Compound, Symmetry, System, Functional, Peak p-type ZT at 600 K with the lattice thermal conductivity scaled from 300 K
GaAuCd2Te4, I-42m, "temperature: 600, bands: hse06, carriers: holes, doping: 19", "derived from AMSET without the carriers' screening of phonons (r²SCAN's bands fitted to HSE06's, with spin-orbit coupling), and from the phonons' Boltzmann equation (r²SCAN+rVV10)", 1.32
AlGaN2, Pna21, "temperature: 600, bands: hse06, carriers: holes, doping: 19", "derived from AMSET without the carriers' screening of phonons (r²SCAN's bands fitted to HSE06's, with spin-orbit coupling), and from the phonons' Boltzmann equation (r²SCAN)", 0.0123
CuLiAsP3, P-1, temperature: 300, "derived from AMSET without the carriers' screening of phonons (r²SCAN's bands fitted to HSE06's, with spin-orbit coupling), and from the phonons' Boltzmann equation (r²SCAN+rVV10)", 0.38